HSE03 gives HfTi3CrN4 (Cm) (remark: another spin order may be lower) a net magnetic moment per f.u. of 1.22 μ_B.
DFT-PBE gives SrHfF6 (Cmme) a net magnetic moment per f.u. of 0.00 μ_B.